Computed values

Na4NiTeO6 (P-1) / r2SCAN+U / elastic constant C44 49.0 GPa / elastic constant C55 66.5 GPa / elastic constant C66 45.6 GPa / elastic constant C14 4.0 GPa / elastic constant C15 0.7 GPa / elastic constant C16 -5.4 GPa
YOF (Pnma, orthorhombic) / r2SCAN / Frohlich constant for electrons 2.59 / binding energy of the electron polaron 168 meV / electron polaron effective mass 0.94 mₑ / mean LO phonon frequency ωLO 63 meV
TlRbHgTe (F-43m, cubic) / PBEsol (remark: doubtful) / ⟨ε∞⟩ 12.32 / orientationally averaged refractive index in the long-wavelength limit 3.509
Sr3Ag2Au (Cmmm, orthorhombic) / r2SCAN / Im ε_inter at ħω = 0.5 eV 13 / Im ε_inter at ħω = 0.75 eV 3.6 / Im ε_inter at ħω = 1 eV 2.8 / Im ε_inter at ħω = 1.25 eV 3.2 / Im ε_inter at ħω = 1.5 eV 4.2 / Im ε_inter at ħω = 2 eV 7.7
Sr2PtCu3Sn4 (P-4m2) / r2SCAN / Im ε_inter at ħω = 0.5 eV 58 / Im ε_inter at ħω = 0.75 eV 49 / Im ε_inter at ħω = 1 eV 23 / Im ε_inter at ħω = 1.25 eV 29 / Im ε_inter at ħω = 1.5 eV 17 / Im ε_inter at ħω = 2 eV 9.5
In2Se3 (P-3m1, trigonal), Se 3d5/2 core electrons / HSE06 / binding energy relative to the valence band maximum 52.10 eV
TaFeCo (Imma, orthorhombic) / r2SCAN / mean Ta Bader volume 14.8 Å³ / mean Fe Bader volume 11.9 Å³ / mean Co Bader volume 12.6 Å³
c-Si, Bi on a lattice site next to a Ni interstitial / HSE06 / binding energy ((Bi_Si-Ni_i)[+] from Bi_Si[+] + Ni_i[0], isolated defects minus complex) -0.20 eV / binding energy ((Bi_Si-Ni_i)[0] from Bi_Si[0] + Ni_i[0], isolated defects minus complex) -0.14 eV
Nb5Te4 (I4/m, tetragonal), Lu substitutional on Nb (7-fold site), on 1 of 15 sublattice sites / r2SCAN (remark: doubtful: the cells may differ in a second way, such as a distortion that only some of them made, so their differences needn't come from the stated change) / substitution energy -1.91 eV
SmTiGe (I4/mmm, tetragonal) / r2SCAN (remark: 4f moments left out) / net magnetization 0.65 Bohr magnetons per atom
TlZnP3O9 (Pbcm, orthorhombic) / r2SCAN / ΔHf -2.14 eV per atom
CsKEu2Bi2 (P4mm) / r2SCAN+rVV10 / energy above hull (E_hull) 43 meV/atom / atomization energy per atom 2.75 eV per atom / theoretical density 5.48 g/cm³ / ΔEf with SOC -0.804 eV per atom
La3Mo4O16F (P-1), Mg on La's site, site 2i at 0.22 0.72 0.38 / r2SCAN with HSE06 band edges (remark: further charges may be stable) / zero-phonon transition energy for electron capture by the q = 0 defect 3.82 eV / lattice relaxation energy for electron capture by the 0 charge state 1.45 eV / average phonon energy ⟨ħω⟩ for electron trapping at a defect of charge 0 64 meV / classical NMP barrier (e⁻ capture, initial charge state 0) 0.97 eV / PL band maximum ħω_max for radiative capture of a CBM electron in charge state 0 2.37 eV / full width at half maximum of the emission band at 300 K for electron capture at charge 0 0.78 eV
Au4Sn2BiSb (I4/mmm, tetragonal) / r2SCAN / EFG Vzz (Sn) 1.34 ×10²¹ V/m² / Sn quadrupolar asymmetry parameter ηQ 0.00 / EFG Vzz (Bi) 12.8 ×10²¹ V/m² / Bi quadrupolar asymmetry parameter ηQ 0.00 / magnitude of the Bi quadrupole coupling constant 131 MHz / highest zero-field quadrupole resonance frequency of the Bi nuclei 21.8 MHz
Cd3ZnTe4 (I-42m) / HSE06 with spin-orbit coupling where it matters, at 300 K / HSE06 density-of-states hole mass mdh 0.69 mₑ
Cs2HfI6 (Fm-3m), holes / r2SCAN + SOC / Seebeck coefficient (1e+18 cm⁻³ doping, 300 K) 581 uV/K / Seebeck coefficient (1e+19 cm⁻³ doping, 300 K) 385 uV/K / Seebeck coefficient (1e+20 cm⁻³ doping, 300 K) 207 uV/K / Seebeck coefficient (1e+21 cm⁻³ doping, 300 K) 96 uV/K